DFT results

MACE-MPA-0 (machine-learned potential) predicts that Cs2SeN2 (R-3m) (remark: doubtful: it relaxed to a cell whose proportions differ from the given one's by over 8%) has a lowest Γ-point phonon frequency excluding acoustic modes (imaginary reported as negative) of 44.65 cm⁻¹.
PBEsol gives InB4NAs4 (R3m, No. 160) (+1.2% (10-10) biaxial strain) a lowest Γ-point phonon frequency excluding acoustic modes (imaginary reported as negative) of 64.11 cm⁻¹.
PET-MAD-S 1.6 (machine-learned potential) gives Mg2AsCl (P4/mmm, No. 123) a lowest Γ-point phonon frequency excluding acoustic modes (imaginary reported as negative) of -40.11 cm⁻¹.
MACE-MPA-0+D3(BJ) (machine-learned potential) predicts that Ba3VSe5 (I4/mcm, No. 140) has a lowest Γ-point phonon frequency excluding acoustic modes (imaginary reported as negative) of 44.87 cm⁻¹.
r2SCAN gives Ge4SSeTe2 (R3m, No. 160) (-1% (0001) biaxial strain) a lowest Γ-point phonon frequency excluding acoustic modes (imaginary reported as negative) of 40.41 cm⁻¹.
PBEsol gives YZn2Ge (P4/mmm, No. 123) (+0.8% (001) biaxial strain) a lowest Γ-point phonon frequency excluding acoustic modes (imaginary reported as negative) of 63.80 cm⁻¹.
BEEF-vdW gives Fr2Ga2As2O (C2/m, No. 12) a lowest Γ-point phonon frequency excluding acoustic modes (imaginary reported as negative) of 34.21 cm⁻¹.
rVV10 gives NiO2F2 (P-1) (on the lattice of PdO2F2) a lowest Γ-point phonon frequency excluding acoustic modes (imaginary reported as negative) of 125.4 cm⁻¹.
PET-MAD-S 1.6 (machine-learned potential) gives TiMo5AlAg (Pmm2) a lowest Γ-point phonon frequency excluding acoustic modes (imaginary reported as negative) of 140.9 cm⁻¹.
r2SCAN gives C38-type manganese aluminum germanide (-2% (110) biaxial strain) a lowest Γ-point phonon frequency excluding acoustic modes (imaginary reported as negative) of 125.4 cm⁻¹.
HSEsol predicts that ZrPtSi2 (R-3m, No. 166) has a lowest Γ-point phonon frequency excluding acoustic modes (imaginary reported as negative) of 137.1 cm⁻¹.
PBEsol predicts that CdSnCl6 (R-3) has a lowest Γ-point phonon frequency excluding acoustic modes (imaginary reported as negative) of 62.25 cm⁻¹, a direction-averaged optical dielectric constant of 4.175 and a directionally averaged long-wavelength refractive index of 2.043.
PET-OMat-S (machine-learned potential) gives Cu2CdSiS2Te2 (C2, No. 5) (+2% uniaxial deformation along [001]) a lowest Γ-point phonon frequency excluding acoustic modes (imaginary reported as negative) of 49.28 cm⁻¹.
r²SCAN+D4 gives NaCl2 (I4/mmm, No. 139) a lowest Γ-point phonon frequency excluding acoustic modes (imaginary reported as negative) of 26.98 cm⁻¹, a direction-averaged optical dielectric constant of 2.660, a directionally averaged long-wavelength refractive index of 1.631 and a birefringence n_∥ − n_⊥ relative to the optic axis of 0.459.
MACE-MPA-0 (machine-learned potential) predicts that Ca2CuZn3 (R-3m, No. 166) has a lowest Γ-point phonon frequency excluding acoustic modes (imaginary reported as negative) of 76.34 cm⁻¹.
r2SCAN gives GaAl2BN4 (I-4, No. 82) (4 GPa) a lowest Γ-point phonon frequency excluding acoustic modes (imaginary reported as negative) of 292.5 cm⁻¹, an average κ_L at 300 K of 81.86 W/m·K, a κ_L perpendicular to c at 300 K of 85.50 W/m·K, a κ_L along the c axis at 300 K of 74.57 W/m·K and a directionally averaged lattice thermal conductivity at 300 K without isotope scattering of 87.47 W/m·K.
HSE06 gives Ti2IrAl3 (R-3m, No. 166) a lowest Γ-point phonon frequency excluding acoustic modes (imaginary reported as negative) of 94.47 cm⁻¹.
MACE-MPA-0+D3(BJ) (machine-learned potential) predicts that Cu2In2SeSTe2 (C2, No. 5) has a lowest Γ-point phonon frequency excluding acoustic modes (imaginary reported as negative) of 48.92 cm⁻¹.
r2SCAN predicts that La3YSc2Se3S3 (Cm, No. 8) (in the unit cell of La3YLu2Se3S3) has a lowest Γ-point phonon frequency excluding acoustic modes (imaginary reported as negative) of 82.38 cm⁻¹.
HSE06 gives PtIr2Cu3 (P-6m2) (on the lattice of PtNi2Cu3) a lowest Γ-point phonon frequency excluding acoustic modes (imaginary reported as negative) of 49.27 cm⁻¹.
PET-MAD-S 1.6 (machine-learned potential) predicts that CaPd2Ga3 (P6/mmm, No. 191) has a lowest Γ-point phonon frequency excluding acoustic modes (imaginary reported as negative) of 43.52 cm⁻¹.
r2SCAN gives PdAu2Sn4 (R-3m) (+1% uniaxial strain along [0001]) a lowest Γ-point phonon frequency excluding acoustic modes (imaginary reported as negative) of 22.16 cm⁻¹.
r2SCAN predicts that Ga2Sc3N5 (R3m) (on the lattice of Ga2Al3N5) has a lowest Γ-point phonon frequency excluding acoustic modes (imaginary reported as negative) of -57.18 cm⁻¹, a direction-averaged optical dielectric constant of 6.111, a directionally averaged long-wavelength refractive index of 2.472 and a birefringence n_∥ − n_⊥ relative to the optic axis of -0.047.
r²SCAN+D3(BJ) predicts that BiN2F5 (Immm, No. 71) (in the unit cell of SbN2F5) has a lowest Γ-point phonon frequency excluding acoustic modes (imaginary reported as negative) of 30.38 cm⁻¹.
r2SCAN gives Hf3Cu (P4/mmm, No. 123) a lowest Γ-point phonon frequency excluding acoustic modes (imaginary reported as negative) of 79.65 cm⁻¹, a basal-plane resistivity due to electron-phonon scattering at 300 K of 43.11 μΩ cm, a phonon contribution to the c-axis resistivity at 300 K of 84.45 μΩ cm, an electron-phonon mass enhancement parameter λ of 0.347 and an average distance an electron travels between collisions at 300 K of 4.229 nm.
PET-OMat-S (machine-learned potential) gives MgHgZn2Se4 (P-4m2) (-4.5% biaxial strain in the (001) plane, other dimensions held) a lowest Γ-point phonon frequency excluding acoustic modes (imaginary reported as negative) of 21.42 cm⁻¹.
r2SCAN predicts that SrLaAuGa (F-43m) has a lowest Γ-point phonon frequency excluding acoustic modes (imaginary reported as negative) of 54.46 cm⁻¹.
r²SCAN+D3(BJ) predicts that HgB2C8N8 (P-3m1, No. 164) has a lowest Γ-point phonon frequency excluding acoustic modes (imaginary reported as negative) of 16.51 cm⁻¹.
r2SCAN predicts that Ag2NaAsSe4 (I-4, No. 82) (in the unit cell of Ag2CuAsSe4) has a lowest Γ-point phonon frequency excluding acoustic modes (imaginary reported as negative) of -46.68 cm⁻¹.
r2SCAN predicts that Eu2PdCuP2 (P-6m2) has a lowest Γ-point phonon frequency excluding acoustic modes (imaginary reported as negative) of 77.17 cm⁻¹.
PET-OMAD-S+D3(BJ) (machine-learned potential) predicts that Ag2ZnSiSe2Te2 (C2, No. 5) has a lowest Γ-point phonon frequency excluding acoustic modes (imaginary reported as negative) of 32.90 cm⁻¹.
PET-OMat-S (machine-learned potential) predicts that TaNbMoMn (P4mm, No. 99) has a lowest Γ-point phonon frequency excluding acoustic modes (imaginary reported as negative) of 102.5 cm⁻¹.